First-principles data

At the GGA-PBEsol level, orthorhombic TaTiC2 (Pmmn) shows a volume of the conventional unit cell (8 atoms) of 83.60 Å³.

According to r²SCAN, trigonal NaPo6Te2 (P-3m1) has a volume of the unit cell of 321.1 Å³ and a number of atoms in the cell of 9.

At the GGA-PBEsol level, TiMo3N4 (P-6m2) shows a volume of the unit cell (Z = 1) of 77.69 Å³.

At the GGA-PBE level, ScAlO3 (R32) shows a volume of the unit cell (hexagonal axes, Z = 6) of 307.9 Å³.